Computed values

r2SCAN+rVV10 run on Rb2SnAs2O6 (R-3m) finished: atomic volume = 15.9 Å³/atom